triclinic intermetallic Ti₃Pd₆Sn (#2) / r2SCAN / unit cell volume 313.6 Å³ / number of formula units Z 2
BaSnF6 (R-3) / r²SCAN+rVV10 / unit cell volume (hexagonal axes, 24 atoms) 340.8 Å³
trigonal NbTaSi₂C₄ (#156) / PET-OMAD-S (machine-learned potential) / unit cell volume 97.73 Å³ / number of formula units Z 1
monoclinic calcium lanthanum yttrium nitride Ca₄LaYN₄ (#10) / PET-OMat-S (machine-learned potential) / conventional cell volume (Z = 1) 213.7 Å³ / volume per atom 21.37 Å³
monoclinic intermetallic Ta₄W₃Mo₄ (#12) / PET-OMAD-S (machine-learned potential) / unit cell volume 355.9 Å³ / number of atoms in the cell 22
rhombohedral dibismuth tritelluride (Bi₂Te₃) (#167) / r2SCAN / unit-cell volume (hexagonal axes) 1154 Å³ / number of atoms in the cell 30 / volume per atom 38.46 Å³
triclinic Rb₃As₄OCl₆F₇ (#1) / HSE06 / cell volume V 582.3 Å³ / number of formula units Z 1
tetragonal intermetallic Pd₂AgZn (#123) / HSE06 / unit cell volume (Z = 1) 60.89 Å³
monoclinic intermetallic NbW₂Mo₂ (#12) / MACE-MPA-0 (machine-learned potential) / volume of the conventional unit cell 163.0 Å³ / number of formula units Z 2
tetragonal intermetallic Co₉ZnGa₂ (#123) / GAM / unit-cell volume 141.1 Å³ / number of atoms in the cell 12
hexagonal zinc scandium nitride ZnSc₃N₂ (#194) / r2SCAN / volume of the unit cell (12 atoms) 171.6 Å³
Nd2MnPdO6 (P21/c) / r²SCAN+U / unit cell volume 247.0 Å³ / number of atoms in the cell 20
orthorhombic MgGeS₃ (#62) / r2SCAN / volume of the unit cell (20 atoms) 365.6 Å³ / volume per atom 18.28 Å³
monoclinic In₂Na₂Te₃S (#5) / r²SCAN+rVV10 / unit cell volume 540.0 Å³ / number of atoms in the cell 16 / volume per atom 33.75 Å³
CsCl-type ruthenium monosilicide (#221) / PBE / volume of the unit cell 25.34 Å³ / number of formula units Z 1 / volume per atom 12.67 Å³
YScSeS (Pm) / HSE06 / unit-cell volume 165.5 Å³ / number of formula units Z 2 / volume per atom 20.69 Å³